| compound | space group | system | theory | remark | result |
|---|---|---|---|---|---|
| Ba3YB9O18 | P63/m | holes | r2SCAN with spin–orbit coupling | The holes are so heavy that they may hop rather than move in bands, which the calculation assumes | S at carrier concentration 1e+18 cm⁻³ and T = 900 K 782 μV/K; S at carrier concentration 1e+19 cm⁻³ and T = 900 K 584 μV/K; S at carrier concentration 1e+20 cm⁻³ and T = 900 K 385 μV/K; S at carrier concentration 1e+21 cm⁻³ and T = 900 K 184 μV/K |
| Tl2Cu(SeO4)2·6H2O | P21/c | (010) surface plane, O termination above H | DFT (r2SCAN) | - | out-of-plane displacement of outer oxygen atoms (positive away from the slab centre) -0.21 Å |
| bismuth telluride Bi2Te3 | R3m | - | r2SCAN+rVV10 | - | average QTAIM atomic volume of Bi 27.1 Å³; average QTAIM atomic volume of Te 41.0 Å³ |
| trigonal CaZn2As2 (0001)/rhombohedral CrGeTe3 (0001) junction | - | - | r2SCAN+rVV10 | - | work per unit area to separate the interface into two free surfaces 0.64 J/m²; smallest cross-interface atomic separation 2.80 Å; interfacial dipole shift -0.49 eV |